With DFT (r2SCAN), we obtain for MgB (Fmmm) an average Bader volume per Mg atom of 11.6 Å^3 and an average Bader volume per B atom of 13.8 Å^3. With r²SCAN+rVV10, we obtain for KC6O3NH2Cl2 (#2) an average Bader volume per K atom of 19.2 Å^3, an average Bader volume per C atom of 9.2 Å^3, an average Bader volume per O atom of 15.5 Å^3, an average Bader volume per N atom of 7.3 Å^3, an average Bader volume per H atom of 6.1 Å^3 and an average Bader volume per Cl atom of 29.8 Å^3. Calculations on Ca2GeBr6 (#162) with r²SCAN+rVV10 yield an average Bader volume per Ca atom of 13.6 Å^3, an average Bader volume per Ge atom of 17.8 Å^3 and an average Bader volume per Br atom of 39.0 Å^3. Calculations on Sc2Fe2B2C (#12) with DFT (r2SCAN) yield an average Bader volume per Sc atom of 10.1 Å^3, an average Bader volume per Fe atom of 11.4 Å^3, an average Bader volume per B atom of 12.7 Å^3 and an average Bader volume per C atom of 11.9 Å^3. With DFT (r2SCAN), we obtain for Ca3PdAg8 (R3m) an average Bader volume per Ca atom of 14.7 Å^3, an average Bader volume per Pd atom of 25.0 Å^3 and an average Bader volume per Ag atom of 22.3 Å^3. With DFT (r2SCAN), we obtain for Rh5Ga2Al (#55) an average Bader volume per Rh atom of 16.6 Å^3, an average Bader volume per Ga atom of 10.7 Å^3 and an average Bader volume per Al atom of 4.9 Å^3. Calculations on RbTlTeSe4 (#8) with r²SCAN+rVV10 yield an average Bader volume per Rb atom of 26.3 Å^3, an average Bader volume per Tl atom of 31.4 Å^3, an average Bader volume per Te atom of 32.2 Å^3 and an average Bader volume per Se atom of 30.8 Å^3. With DFT (r2SCAN), we obtain for SrIr4Sn6 (I-42m) an average Bader volume per Sr atom of 18.1 Å^3, an average Bader volume per Ir atom of 23.1 Å^3 and an average Bader volume per Sn atom of 21.6 Å^3.